Calculated properties

According to r2SCAN+rVV10, a-Ta2O5–Ga2O3 (58 mol% Ta2O5, 42 mol% Ga2O3) (remark: a learned potential made the glass) has an average Ga Born effective charge Z* of 3.26 e, an average O Born effective charge Z* of -2.25 e and an average Ta Born effective charge Z* of 5.75 e.
According to r2SCAN+rVV10, a-HfO2–ZrO2–Al2O3–Nb2O5 (56.5 mol% HfO2, 30.5 mol% ZrO2, 7.3 mol% Al2O3, 5.6 mol% Nb2O5) (remark: a learned potential made the glass) has an average Al Born effective charge Z* of 3.11 e, an average Hf Born effective charge Z* of 5.01 e, an average Nb Born effective charge Z* of 5.57 e, an average O Born effective charge Z* of -2.45 e and an average Zr Born effective charge Z* of 5.13 e.